First-principles data

rhombohedral Mg3N2 (R-3c, no. 167) by r2SCAN meta-GGA => unit cell volume (hexagonal axes, 30 atoms) 357.0 Å³, volume per atom 11.90 Å³
alpha-Cr by r2SCAN meta-GGA => unit cell volume 22.39 Å³, number of atoms in the cell 2, volume per atom 11.20 Å³
orthorhombic OsSSb (Pbca, no. 61) by r2SCAN+rVV10 => unit cell volume 437.5 Å³, number of atoms in the cell 24
cubic Mg6MnO8V (Fm-3m, no. 225) by r2SCAN+U => unit cell volume 618.9 Å³, number of formula units Z 4
HfZr3S8 (R-3m) by DFT (PBE) => unit cell volume (hexagonal axes) 695.0 Å³, number of formula units Z 3, volume per atom 19.30 Å³
monoclinic ClCs2Cu4F11 (P21, no. 4) by r2SCAN meta-GGA => unit cell volume (36 atoms) 559.8 Å³, volume per atom 15.55 Å³
orthorhombic As2O6Zn3 (Pbam, no. 55) by r2SCAN meta-GGA => unit cell volume 689.9 Å³, number of formula units Z 4
tetragonal CdCoO2 (P4/mmm, no. 123) by r2SCAN meta-GGA => unit cell volume (Z = 1) 46.40 Å³, volume per atom 11.60 Å³
KMo3Te3 (P63/m) by r2SCAN+rVV10 => unit cell volume (14 atoms) 369.0 Å³
tetragonal Ba4ClSbTe2 (I4/mmm, no. 139) by AM05 => unit cell volume 660.3 Å³, number of formula units Z 2
orthorhombic F3Fe2O5V2 (Amm2, no. 38) by r2SCAN+U => unit cell volume 255.4 Å³, number of atoms in the cell 24
Sc2ZrTe4 (P21/m) by DFT (PBEsol) => unit cell volume 374.4 Å³, number of formula units Z 2, volume per atom 26.74 Å³